Calculations on the (100) face of tetragonal Cu2MgY2 in P4/mbm, tetragonal (3.8 Å film) with r2SCAN+SOC yield a surface energy of 1.29 J/m2.
With r²SCAN, we obtain for Pd5Pt2 in C2/m a mean Bader basin volume (Pd) of 14.4 Å³ and a mean Bader basin volume (Pt) of 16.5 Å³.
With r²SCAN, we obtain for the (11-20) face of trigonal MgAl2O4 (magnesium aluminium oxide) in P3m1, trigonal (terminated by a half layer of AlO2, with MgAlO2 beneath, from the bulk band edges) a surface ionization energy of 6.66 eV.
With PET-OMat-S (machine-learned potential), we obtain for NiRh3Al8 in Pm-3m a lowest optical phonon at the zone centre (negative if imaginary) of 106.3 cm⁻¹.
Calculations on Li3SnSiO4(BO3) in P21/m with r²SCAN yield an electron density of states mass of 0.57 m_e, an effective density of conduction states at 300 K of 1.1e+19 per cm³, a distance to the next conduction band of 1.18 eV, a hole mass of 8.8 m_e, a hole density of states mass of 17 m_e and an effective density of valence states at 300 K of 1.8e+21 per cm³.
With r²SCAN, we obtain for tetragonal AcO3Ti in I4/mcm, tetragonal a least plasma energy over polarisations of 1.01 eV, a ratio of the second-greatest to the greatest of the three principal plasma energies of 1, a share of sunlight that a flat surface absorbs of 67 %, a transmittance of daylight through a film 10 nm thick of 90 %, a plasmonic quality −ε1/ε2 at 633 nm of 0.00 and a reflectance at 633 nm of 12 %.
Calculations on monoclinic NiWO4 (nickel tungsten oxide) in C2/m, monoclinic (at 600 K) with r2SCAN+U yield a lattice thermal conductivity within one 100 nm grain (a) of 2.3 W/(m K), a lattice thermal conductivity within one 100 nm grain (b) of 2.1 W/(m K) and a lattice thermal conductivity within one 100 nm grain (c) of 2.4 W/(m K).
Calculations on Pd8In2P in Immm with r²SCAN yield an electrons per atom (filled shells, Pd 4d) of 9.3, a band centre from the Fermi level (filled shells, Pd 4d) of -2.85 eV, an electrons per atom (filled shells, In 5s) of 1.1, a band centre from the Fermi level (filled shells, In 5s) of -6.23 eV, an electrons per atom (filled shells, In 5p) of 2.0 and a band centre from the Fermi level (filled shells, In 5p) of -3.54 eV.
Calculations on monoclinic C2CrN4Nb4V in Cm, monoclinic (+3% biaxial strain in the (100) plane, other dimensions held) with PET-OMAD-S (machine-learned potential) yield a lowest optical phonon at the zone centre (negative if imaginary) of 148.0 cm⁻¹.
Calculations on a neutral Rh-on-Pd antisite defect (next to 6 Pd and 6 Rh) in trigonal Pd7Rh2 in P-31m, trigonal (27-atom cell) with rev-vdW-DF2 yield a density of states within about 0.4 eV of the Fermi level of 1.761 states/eV per atom.
Calculations on monoclinic AgNiS3Ti in P21/m, monoclinic with r²SCAN yield a plasma frequency of 1.64 eV, a rms Fermi velocity of 2.06 ×10⁵ m/s, a resistivity times mean free path of 42.2 ×10⁻¹⁶ Ω m², a lowest plasma frequency of 0.96 eV, a highest plasma frequency of 2.37 eV and a resistivity times mean free path along best axis of 22.5 ×10⁻¹⁶ Ω m².
With r²SCAN, we obtain for hexagonal CoGaV in P-62m, hexagonal a plasma frequency of 1.56 eV, a rms Fermi velocity of 1.82 ×10⁵ m/s, a resistivity times mean free path of 42.9 ×10⁻¹⁶ Ω m², a lowest plasma frequency of 1.37 eV, a highest plasma frequency of 1.65 eV and a resistivity times mean free path along best axis of 42.0 ×10⁻¹⁶ Ω m².
Calculations on recoil-free γ-ray resonance absorption by ruthenium-99 in triclinic Ni2Rh6Ru3 in P-1, triclinic with r²SCAN yield a mean isomer shift against Ru metal of 0.00 mm/s.
Calculations on Rh4Zn3Al in P4/mmm with r²SCAN yield a reflectance (450 nm) of 49 %, a reflectance (550 nm) of 50 %, a reflectance (633 nm) of 48 % and a reflectance (650 nm) of 49 %.
With PBEsol, we obtain for rhombohedral Al2BGa2P5 in R3m, rhombohedral (+1.5% biaxial strain in the (10-10) plane) (remark: without LO-TO splitting) a highest zone-center phonon frequency of 687 cm-1.
Calculations on orthorhombic CoGa3Ti4 in Pmm2, orthorhombic with r2SCAN + SOC yield an orbital moments (spins along a, Co) of 0.035 μB and an orbital moments (spins along c, Co) of 0.038 μB.